Task: estimate the r2SCAN+rVV10 shifted to the HSE06 gap result for monoclinic IrF$_{3}$ (C2/m).
Answer: refractive index at long wavelengths 1.77, electronic permittivity 3.12, refractive index at 589 nm 1.80, birefringence at long wavelengths 0.147, birefringence at 589 nm 0.168 and Abbe number 32

Task: estimate the r2SCAN+rVV10 shifted to the HSE06 gap result for monoclinic SnBiAgTe$_{3}$ (P2$_{1}$/m).
Answer: refractive index at long wavelengths 4.90, electronic permittivity 24.0, refractive index at 589 nm 4.49, birefringence at long wavelengths 1.019, birefringence at 589 nm 1.215 and onset of direct absorption at 1 per μm 1.15 eV

Q: What does r2SCAN+rVV10 shifted to the HSE06 gap give for triclinic AuCsI$_{6}$ (P-1)?
A: The refractive index at long wavelengths is 2.64, the electronic permittivity is 6.95, the refractive index at 589 nm is 3.56, the birefringence at long wavelengths is 0.428, the birefringence at 589 nm is 0.945 and the onset of direct absorption at 1 per μm is 1.70 eV.

Q: What does r2SCAN shifted to the HSE06 gap give for tetragonal HfRb$_{2}$F$_{6}$ (P4$_{2}$/mnm)?
A: The refractive index at long wavelengths is 1.39, the electronic permittivity is 1.93, the refractive index at 589 nm is 1.39, the birefringence at long wavelengths is 0.011, the birefringence at 589 nm is 0.011 and the Abbe number is 92.

Task: estimate the r2SCAN+rVV10 shifted to the HSE06 gap result for CsYbI3 (Pnma).
Answer: refractive index at long wavelengths 1.83, electronic permittivity 3.36, refractive index at 589 nm 1.88, birefringence at long wavelengths 0.007, birefringence at 589 nm 0.009 and Abbe number 23

Task: estimate the r2SCAN+U+rVV10 shifted to the HSE06 gap result for orthorhombic NH$_{6}$VP$_{2}$O$_{6}$ (Cmc2$_{1}$).
Answer: refractive index at long wavelengths 1.66, electronic permittivity 2.76, refractive index at 589 nm 1.68, birefringence at long wavelengths 0.076, birefringence at 589 nm 0.085 and Abbe number 43

Task: estimate the r2SCAN+rVV10 shifted to the HSE06 gap result for BaCuScTeS2 (Cmcm).
Answer: refractive index at long wavelengths 2.70, electronic permittivity 7.31, refractive index at 589 nm 3.15, birefringence at long wavelengths 0.217, birefringence at 589 nm 0.616 and onset of direct absorption at 1 per μm 2.13 eV

Task: estimate the r2SCAN shifted to the HSE06 gap result for Ra2NpO2(PO4)2 (C2/m).
Answer: refractive index at long wavelengths 1.71, electronic permittivity 2.93, refractive index at 589 nm 1.73, birefringence at long wavelengths 0.066, birefringence at 589 nm 0.059 and Abbe number 43